[r2SCAN+rVV10] silicon magnesium oxynitride glass (Si0.87Mg0.13O0.267N1.069) (remark: a learned potential made the glass): vibrational entropy at 300 K = 1.34 k_B per atom, energy of zero-point motion = 107 meV atom⁻¹
[r2SCAN+rVV10] silicon zirconium oxynitride glass (Si0.89Zr0.11ON0.667) (remark: a learned potential made the glass): vibrational entropy at 300 K = 1.52 k_B per atom, energy of zero-point motion = 104 meV atom⁻¹
[r2SCAN+rVV10] silicon magnesium oxynitride glass (Si0.6Mg0.4O0.702N0.598) (remark: a learned potential made the glass): vibrational entropy at 300 K = 1.58 k_B per atom, energy of zero-point motion = 96.8 meV atom⁻¹
[r2SCAN+rVV10] SnInGaOx glass (Sn:In:Ga = 42:31:27) (remark: a learned potential made the glass): vibrational entropy at 300 K = 2.44 k_B per atom, energy of zero-point motion = 67.1 meV atom⁻¹
[r2SCAN] non-crystalline W0.5B0.26Ta0.24 (remark: a learned potential made the glass): vibrational entropy at 300 K = 3.62 k_B per atom, energy of zero-point motion = 45.2 meV atom⁻¹
[r2SCAN+rVV10] Si0.6B0.4O1.8 glass (remark: a learned potential made the glass): vibrational entropy at 300 K = 1.67 k_B per atom, energy of zero-point motion = 114 meV atom⁻¹
[r2SCAN] non-crystalline Fe0.76P0.15B0.09 (remark: a learned potential made the glass): vibrational entropy at 300 K = 3.15 k_B per atom, energy of zero-point motion = 44.9 meV atom⁻¹
[r2SCAN+rVV10] amorphous Si61La39 oxynitride with 20% N (remark: a learned potential made the glass): vibrational entropy at 300 K = 2.14 k_B per atom, energy of zero-point motion = 86.1 meV atom⁻¹
[r2SCAN+rVV10] In0.51Ge0.22Si0.14Zn0.13O1.61 glass (remark: a learned potential made the glass): vibrational entropy at 300 K = 2.44 k_B per atom, energy of zero-point motion = 71.6 meV atom⁻¹
[r2SCAN] non-crystalline Co0.73Zr0.15Ni0.12 (remark: a learned potential made the glass; some cells are partly ordered): vibrational entropy at 300 K = 3.78 k_B per atom, energy of zero-point motion = 33.9 meV atom⁻¹
[r2SCAN+rVV10] SnInGaOx glass (Sn:In:Ga = 45:32:23) (remark: a learned potential made the glass): vibrational entropy at 300 K = 2.44 k_B per atom, energy of zero-point motion = 66.9 meV atom⁻¹
[r2SCAN+rVV10] silicon boron oxynitride glass (Si0.56B0.44O1.251N0.353) (remark: a learned potential made the glass): vibrational entropy at 300 K = 1.52 k_B per atom, energy of zero-point motion = 117 meV atom⁻¹
[r2SCAN+rVV10] Hf0.9Al0.05La0.05O1.95 glass (remark: a learned potential made the glass): vibrational entropy at 300 K = 2.44 k_B per atom, energy of zero-point motion = 67.7 meV atom⁻¹
[r2SCAN] non-crystalline Mo0.58Cu0.23Zr0.19 (remark: a learned potential made the glass): vibrational entropy at 300 K = 4.20 k_B per atom, energy of zero-point motion = 29.5 meV atom⁻¹
[r2SCAN] non-crystalline Co0.74B0.2P0.06 (remark: a learned potential made the glass): vibrational entropy at 300 K = 2.96 k_B per atom, energy of zero-point motion = 49.7 meV atom⁻¹
[r2SCAN] non-crystalline Cu0.31Zr0.27Zn0.26Si0.16 (remark: a learned potential made the glass; some cells are partly ordered): vibrational entropy at 300 K = 4.05 k_B per atom, energy of zero-point motion = 32.3 meV atom⁻¹
[r2SCAN+rVV10] B0.43Al0.32Si0.25O1.63 glass (remark: a learned potential made the glass; the cells have voids): vibrational entropy at 300 K = 1.65 k_B per atom, energy of zero-point motion = 111 meV atom⁻¹
[r2SCAN+rVV10] Si0.63B0.19P0.1La0.08O1.92 glass (remark: a learned potential made the glass): vibrational entropy at 300 K = 1.82 k_B per atom, energy of zero-point motion = 105 meV atom⁻¹
[r2SCAN+rVV10] Hf0.55Zr0.26Ti0.19Ox glass (remark: a learned potential made the glass): vibrational entropy at 300 K = 2.31 k_B per atom, energy of zero-point motion = 69.3 meV atom⁻¹
[r2SCAN+rVV10] Se0.51Sb0.24As0.17Te0.08 glass (remark: a learned potential made the glass): vibrational entropy at 300 K = 5.36 k_B per atom, energy of zero-point motion = 22.7 meV atom⁻¹
[r2SCAN+rVV10] Si0.76P0.24O2.12 glass (remark: a learned potential made the glass): vibrational entropy at 300 K = 1.72 k_B per atom, energy of zero-point motion = 106 meV atom⁻¹
[r2SCAN+rVV10] Te0.44S0.37Ge0.19 glass (remark: a learned potential made the glass; the alloy has partly unmixed): vibrational entropy at 300 K = 4.83 k_B per atom, energy of zero-point motion = 30.7 meV atom⁻¹
[r2SCAN+rVV10] Ta0.61Ti0.28Hf0.11O2.31 glass (remark: a learned potential made the glass): vibrational entropy at 300 K = 2.36 k_B per atom, energy of zero-point motion = 72.3 meV atom⁻¹
[r2SCAN+rVV10] amorphous Zr50Ti39La11 oxide (remark: a learned potential made the glass): vibrational entropy at 300 K = 2.25 k_B per atom, energy of zero-point motion = 69.5 meV atom⁻¹
[r2SCAN+rVV10] Si0.36Al0.35Hf0.29O1.82 glass (remark: a learned potential made the glass): vibrational entropy at 300 K = 1.89 k_B per atom, energy of zero-point motion = 89.0 meV atom⁻¹
[r2SCAN+rVV10] amorphous Hf66Si34 oxide (remark: a learned potential made the glass): vibrational entropy at 300 K = 2.21 k_B per atom, energy of zero-point motion = 79.9 meV atom⁻¹
[r2SCAN+rVV10] hafnium zirconium oxide glass (Zr/(Hf+Zr) = 0.35) (remark: a learned potential made the glass): vibrational entropy at 300 K = 2.39 k_B per atom, energy of zero-point motion = 67.6 meV atom⁻¹
[r2SCAN+rVV10] Ta0.4Si0.39Hf0.21O2.2 glass (remark: a learned potential made the glass): vibrational entropy at 300 K = 2.20 k_B per atom, energy of zero-point motion = 83.0 meV atom⁻¹
[r2SCAN+rVV10] Te0.64Se0.19Ge0.17 glass (remark: a learned potential made the glass): vibrational entropy at 300 K = 5.71 k_B per atom, energy of zero-point motion = 20.6 meV atom⁻¹
[r2SCAN+rVV10] amorphous Si80B20 oxynitride with 72% N (remark: a learned potential made the glass): vibrational entropy at 300 K = 1.23 k_B per atom, energy of zero-point motion = 115 meV atom⁻¹
[r2SCAN] Zr0.72Ti0.18N0.1 glass (remark: a learned potential made the glass; some cells are partly ordered): vibrational entropy at 300 K = 4.13 k_B per atom, energy of zero-point motion = 33.5 meV atom⁻¹
[r2SCAN+rVV10] Zn0.52Ge0.28W0.2O1.68 glass (remark: a learned potential made the glass): vibrational entropy at 300 K = 2.61 k_B per atom, energy of zero-point motion = 69.7 meV atom⁻¹